UKI2Br8 [P-1, #2] was studied in r²SCAN+rVV10, where its site moments (U) equals 1.20 μB.

Within r2SCAN meta-GGA, IrInBa2O6 [Fm-3m, #225] is found to have a site moments (Ir) of 0.82 μB and a site moments (O) of 0.13 μB.

C18H34CoN4O14 [P-1] was studied in r²SCAN+rVV10, where its site moments (Co) equals 2.58 μB.

Np2NiLiS5 [Cmc21, #36] was studied in r2SCAN meta-GGA, where its site moments (Ni) equals -1.21 μB.

Pt2Rh9Co [P4/mmm, #123] was studied in r2SCAN meta-GGA, where its site moments (Co) equals 2.30 μB.

Mn4O7F [P21, #4] was studied in r²SCAN+U, where its site moments (F) equals 0.03 μB.

Within r²SCAN+rVV10, VCs2Se3 [Cmcm, #63] is found to have a site moments (V) of 1.12 μB.

Within r2SCAN meta-GGA, Ti5Fe4Cu [P4/mmm] is found to have a site moments (Cu) of -0.06 μB.

Ru3CoMn4 [P4/mmm, #123] was studied in r2SCAN meta-GGA, where its site moments (Co) equals 1.49 μB.

Within r2SCAN meta-GGA, Au3PtPd12 [P4/mmm, #123] is found to have a site moments (Pt) of 0.55 μB.

V2PaThO8 [I-4, #82] was studied in r²SCAN+U, where its site moments (Pa) equals 0.10 μB.

UV2O6 [P42/mnm] was studied in r²SCAN+U, where its site moments (U) equals 0.32 μB and its site moments (V) equals 1.47 μB.

Within r²SCAN+U, VNpPaO6 [P-31c, #163] is found to have a site moments (Pa) of 0.05 μB, a site moments (Np) of 2.70 μB and a site moments (V) of 1.49 μB.

Ni5CoTi2 [Pbam, #55] was studied in r2SCAN meta-GGA, where its site moments (Ti) equals -0.17 μB and its site moments (Co) equals 0.86 μB.

Within r²SCAN+rVV10, PbEuI4 [P2/m] is found to have a site moments (Eu) of 6.93 μB.

Cs2MnVBr6 [Fm-3m] was studied in r²SCAN+U+rVV10, where its site moments (Mn) equals 4.55 μB and its site moments (V) equals 2.65 μB.

K4CrS4 [P42/nmc] was studied in r²SCAN+rVV10, where its site moments (Cr) equals 1.82 μB.

CrFeNi2 [I-4m2] was studied in r2SCAN meta-GGA, where its site moments (Cr) equals -2.72 μB and its site moments (Fe) equals 2.93 μB.

Within r2SCAN meta-GGA, Ti3MnTe6 [R-3, #148] is found to have a site moments (Mn) of 4.25 μB and a site moments (Te) of 0.06 μB.

Mg4YLa3 [P4/mmm, #123] was studied in r2SCAN meta-GGA, where its site moments (Y) equals -0.08 μB.

Ag5Eu [P6/mmm, #191] was studied in r2SCAN meta-GGA, where its site moments (Eu) equals 6.90 μB.

Na2GaVF8 [Cmmm] was studied in r²SCAN+U, where its site moments (V) equals 1.50 μB.

Within r2SCAN meta-GGA, ZrCo2Ge [Fm-3m, #225] is found to have a site moments (Co) of 1.21 μB, a site moments (Zr) of -0.15 μB and a site moments (Ge) of 0.04 μB.

Within r²SCAN+U, TiPbLiF6 [Cc, #9] is found to have a site moments (Ti) of 0.71 μB.